Simulation summary

CuPd(110) coating on Hf-terminated SrHfO3(010) / r2SCAN+rVV10 (remark: this method failed a lab check: a work of adhesion's change between two substrates) / work of separation 1.43 J/m² / work of adhesion (at most twice the metal's surface energy) 1.43 J/m² / contact angle 105 degrees
rhombohedral Y2MgSe [R-3m, no. 166] / r2SCAN+rVV10 / resistivity times mean free path along worst axis 21.2 ×10⁻¹⁶ Ω m²
tetragonal InTiGa2 [P4/mmm, no. 123] / GGA-PBEsol / lowest optical phonon at the zone centre (negative if imaginary) 109.2 cm⁻¹
Ag5Se2F [Cm] / r²SCAN / absorption of a small sphere in water (400 to 700 nm) 12 μm²/μm³ / absorption of a small sphere in water (700 to 1350 nm) 5.4 μm²/μm³
orthorhombic CeMnSi2 [Cmcm, no. 63], (150)-oriented surface, terminated by Mn over 2 Si / r²SCAN / work function 3.72 eV
beta-Si3N4, complex of hydrogen in an interstitial position and a magnesium dopant on a silicon site / HSE / binding energy (positive if they attract) (Fermi level at the valence band's top) 0.63 eV / binding energy (positive if they attract) (Fermi level at mid-gap) 1.88 eV / binding energy (positive if they attract) (Fermi level at the conduction band's bottom) -0.81 eV / binding energy (positive if they attract) (between neutral defects) 4.59 eV
triclinic WHCl6 [P-1, no. 2] / r2SCAN+U+rVV10 / electron density of states mass 3.4 m_e / effective density of conduction states at 300 K 1.6e+20 per cm³ / distance to the next conduction band of its spin 0.17 eV / hole mass 6.9 m_e / hole density of states mass 6.7 m_e / effective density of valence states at 300 K 4.4e+20 per cm³
rhombohedral LiMn3I8 [R-3m, no. 166] / r2SCAN+rVV10 (remark: without scattering by electrons or spins; metallic, and in good metals electrons carry most of the heat; the lattice part leaves out scattering by electrons, so may be too high) / lattice thermal conductivity along a at 300 K by the Boltzmann equation in r2SCAN 1.56 W/(m K) / lattice thermal conductivity along b at 300 K by the Boltzmann equation in r2SCAN 1.56 W/(m K) / lattice thermal conductivity along c at 300 K by the Boltzmann equation in r2SCAN 0.47 W/(m K) / mean lattice thermal conductivity with one isotope of each element at 300 K by the Boltzmann equation in r2SCAN 1.20 W/(m K) / lattice thermal conductivity in its best direction at 300 K by the Boltzmann equation in r2SCAN 1.56 W/(m K)